Calculated properties

Compound  Space group  System  Method  Remark  Result
HfO2  -  O migration by the vacancy mechanism, polar orthorhombic, charge +2  CCSD(T) embedded in RPA+  not checked against measurements  single-hop energy barrier at the third-shortest hop distance of 2.65 Å 0.78 eV
3C-SiC  -  diffusion of the As<sub>Si</sub>-Vac<sub>Si</sub> complex, charge state 0, unpaired electrons: 1  RPA+ on r2SCAN's orbitals  The program warned of lost_moment; this method missed its lab check  energy barrier for migration in three dimensions 4.91 eV
wurtzite BeO  -  N hopping between interstitial positions, charge state -3  HSE06 hybrid DFT  -  3D migration energy barrier E<sub>m</sub> 2.91 eV
rhombohedral LiTaO<sub>3</sub>  -  Pt hopping between interstitial positions, charge state +2  r2SCAN meta-GGA  -  3D migration energy barrier E<sub>m</sub> 1.43 eV
zinc-blende GaAs  -  B hopping between interstitial positions, charge state +1  RPA+ on r2SCAN's orbitals  -  energy barrier for migration in three dimensions 0.65 eV
ZrO2  P21/c  S migration by the interstitial mechanism, monoclinic, charge +2  HSE06 hybrid DFT  -  migration energy in the (1 0 0) plane 2.32 eV
zinc-blende AlAs  -  Be hopping between interstitial positions, charge state +2  HSE06 hybrid DFT  -  3D migration energy barrier E<sub>m</sub> 0.95 eV
ordered zinc-blende Si<sub>0.5</sub>Ge<sub>0.5</sub>  -  Hf hopping between interstitial positions, charge state 0, unpaired electrons: 2  r2SCAN meta-GGA  If the spin changes on the way, to 0 unpaired electrons, the barrier in HSE06 could be as low as 1.75 eV  energy barrier for migration in three dimensions 1.89 eV
ordered Cd<sub>0.25</sub>Zn<sub>0.75</sub>Se  No. 215  Zn vacancy (Vac<sub>Zn</sub>) diffusion, ion charge: 2, path: the easiest  HSE06 on a learned potential's paths  -  migration barrier E<sub>m</sub> 1.29 eV
zinc-blende ZnSe  -  S hopping between interstitial positions, charge state 0  r2SCAN meta-GGA  this method missed its lab check  energy barrier for migration in three dimensions 0.28 eV
In<sub>2</sub>Si<sub>2</sub>O<sub>7</sub>  No. 12  In vacancy (Vac<sub>In</sub>) diffusion, ion charge: 3, path: the easiest  HSE06 on a learned potential's paths  -  migration barrier E<sub>m</sub> 1.95 eV
zinc-blende BAs  -  Mg hopping between interstitial positions, charge state +2  RPA+ on r2SCAN's orbitals  this method missed its lab check  energy barrier for migration in three dimensions 2.09 eV